{"compound": "orthorhombic ZrSb", "space_group": "Cmcm, orthorhombic", "system": "(021) facet, Sb-terminated, with Sb beneath", "method": "DFT (r2SCAN)", "work function φ [eV]": 4.77}
{"compound": "Y2BiTe3", "space_group": "P-4m2", "system": "(111) surface", "method": "r2SCAN+rVV10", "work function φ [eV]": 4.30}
{"compound": "orthorhombic RuIr3O8", "space_group": "Immm, orthorhombic", "system": "(101) facet, O-terminated, with IrO2, O and Ir beneath", "method": "DFT (r2SCAN)", "work function φ [eV]": 6.17}
{"compound": "SrGa5", "space_group": "P6/mmm", "system": "(11-20) surface, 6.8 Å film", "method": "HSEsol", "work function φ [eV]": 3.59}
{"compound": "orthorhombic ScHf2NiIr2Al3", "space_group": "Amm2, orthorhombic", "system": "(011) facet, terminated by a half-occupied layer of Al, with Ir beneath", "method": "DFT (r2SCAN)", "work function φ [eV]": 4.09}
{"compound": "hexagonal SrPtAs", "space_group": "P6_3/mmc, hexagonal", "system": "(10-10) facet, terminated by As (out of PtAs), with Pt (out of PtAs) and 2 Sr beneath", "method": "DFT (r2SCAN)", "work function φ [eV]": 4.59}
{"compound": "ZrNiSi", "space_group": "Pnma", "system": "(001) surface, ending in Ni over Si", "method": "DFT (r2SCAN)", "work function φ [eV]": 4.32}
{"compound": "monoclinic NaCd11(CN2)12", "space_group": "C2/m, monoclinic", "system": "(33-1) facet", "method": "DFT (r2SCAN)", "work function φ [eV]": 5.34}